Calculated properties

| Formula | Space group | Case | Theory | Result |
|---|---|---|---|---|
| Mn2CoAl | P4mm | - | r²SCAN | absorption cross section per particle volume (C<sub>abs</sub>/V) for a small sphere immersed in water, 400 to 700 nm 12 μm²/μm³; absorption cross section per particle volume (C<sub>abs</sub>/V) for a small sphere immersed in water, 700 to 1350 nm 5.3 μm²/μm³ |
| YSc<sub>2</sub>AlN<sub>4</sub> | R-3m | +1.6% biaxial strain in the (10-10) plane | r²SCAN | energy relative to the unstrained structure 7.424 meV/atom; mean in-plane stress (negative in compression) 6.328 GPa |